DFT results

DFT (r2SCAN) predicts that Ca2Pt2Sn (space group #71) has a heat of formation of -1.00 eV/atom.
HISS gives FeOSe2Y (space group #12) (remark: doubtful: the cell isn't fully relaxed) a calculated band-gap energy of 0.00 eV.
r2SCAN with HSE06 band edges gives largely disordered Mg on amorphous Al2O3 with 4.5 O/nm² between them (remark: a learned potential made the glass; doubtful) a hole barrier height of 5.289 eV.
SevenNet-0+D3(BJ) (machine-learned potential) gives Ca3CdCl4F4 (space group #6) a heat of formation of -2.89 eV/atom.
r2SCAN+rVV10 predicts that Bi2S6SnSr (space group #146) has a vibrational free energy at 50 K of 29 meV per atom, a vibrational free energy at 100 K of 24 meV per atom, a vibrational free energy at 200 K of 2 meV per atom, a vibrational free energy at 298 K of -31 meV per atom, a vibrational free energy at 600 K of -175 meV per atom and a vibrational free energy at 1000 K of -424 meV per atom.
r2SCAN+rVV10 gives a-B:H (59 at.% B and 41 at.% H, density 1.820 g/cm³) (remark: a learned potential made the glass; the glass is under strong stress) a harmonic lattice specific heat CV at 100 K of 0.194 J/(g K), a harmonic lattice specific heat CV at 150 K of 0.410 J/(g K), a harmonic lattice specific heat CV at 200 K of 0.695 J/(g K), a harmonic lattice specific heat CV at 250 K of 1.01 J/(g K), a harmonic lattice specific heat CV at 300 K of 1.31 J/(g K) and a harmonic lattice specific heat CV at 400 K of 1.81 J/(g K).
r2SCAN+rVV10 with HSE06 band edges predicts that BaZrO3(110) deposited on BiScO3(010) has a VBO (BaZrO3 − BiScO3) of -0.44 eV and a CBO (BaZrO3 − BiScO3) of 0.65 eV.
r2SCAN+SOC predicts that electrons in the conduction band of Al2O7Rb2Sb2 (space group #164) has a thermopower S with 1e+18 carriers/cm³ at 900 K of -669 uV/K, a thermopower S with 1e+19 carriers/cm³ at 900 K of -471 uV/K, a thermopower S with 1e+20 carriers/cm³ at 900 K of -276 uV/K and a thermopower S with 1e+21 carriers/cm³ at 900 K of -102 uV/K.